Simulation summary

HSE06 hybrid DFT predicts that Ni3Pb4Pt2 [No. 156] ((0001) biaxial strain, ε = -2.25%) has a density of states within about 0.2 eV of the Fermi level of 0.372 states/eV per atom, an energy relative to the unstrained cell of 13.65 meV/atom and a mean in-plane stress, positive in tension of -5.257 GPa.
r2SCAN meta-GGA predicts that Ba4AlNbO8 [P21/c] has an electrons per atom (filled shells, O 2p) of 5.2 and a band centre from the valence band top (filled shells, O 2p) of -1.58 eV.
r2SCAN meta-GGA gives AuSnSr2 [No. 11] a volume of 32.4 Å³ per atom.
r²SCAN with HSE06 band edges predicts that interstitial H in MgSiAsP [Cc] (in the growth that favours it most) has a formation energy with Fermi level in mid gap of 1.47 eV.
HISS predicts that UCu2P2O10 [C2/m] has a volume of 13.1 Å³ per atom.
r2SCAN meta-GGA predicts that BLi3O8P2 [No. 2] has a highest phonon frequency of 1271 cm-1, a highest longitudinal phonon frequency at gamma of 1271 cm-1, a mean phonon frequency of 546 cm-1, a Debye temperature of the mean phonon frequency of 1047 K, a widest phonon gap of 124 cm-1 and a zero point energy of 101.5 meV/atom.
HSE06 hybrid DFT gives F on the Te site (F_{Te}) in Cd2SeTe [No. 122] a transition level above valence band (+1/0) of 1.45 eV and a transition level below conduction band (+1/0) of 0.01 eV.
r2SCAN meta-GGA predicts that interstitial F next to Ca on the Hf site (F_{i}–Ca_{Hf}) in monoclinic hafnium(IV) oxide (remark: Ca_Hf–F_i can rearrange into a lower defect) has a metastable transition level above valence band (-2/-3) of 1.21 eV.